Computed values

[r2SCAN] Zr2Ti4Zn3N3 in C2/c: E_above_hull = 0.0 meV/atom, crystal binding energy relative to isolated atoms = 5.28 eV/atom, N(E_F) = 0.45 per eV per atom, bare electronic specific heat coefficient γ = 12.8 mJ/(mol K²), D_calc = 6.27 g cm⁻³
[r2SCAN] Lu₂Rh₃Cd in #164: E_above_hull = 0.0 meV/atom, crystal binding energy relative to isolated atoms = 5.16 eV/atom, N(E_F) = 0.19 per eV per atom, bare electronic specific heat coefficient γ = 2.76 mJ/(mol K²), D_calc = 12.15 g cm⁻³
[r2SCAN] Ba₂Ir₂InSn₃ in #8: E_above_hull = 4 meV/atom, crystal binding energy relative to isolated atoms = 4.39 eV/atom, N(E_F) = 0.51 per eV per atom, bare electronic specific heat coefficient γ = 9.68 mJ/(mol K²), D_calc = 8.77 g cm⁻³, formation energy per atom including spin-orbit coupling = -0.574 eV/atom
[r²SCAN+rVV10] HgV₄Te₈ in #216: E_above_hull = 51 meV/atom, crystal binding energy relative to isolated atoms = 3.57 eV/atom, N(E_F) = 0.30 per eV per atom, bare electronic specific heat coefficient γ = 9.4 mJ/(mol K²), D_calc = 6.81 g cm⁻³, formation energy per atom including spin-orbit coupling = -0.456 eV/atom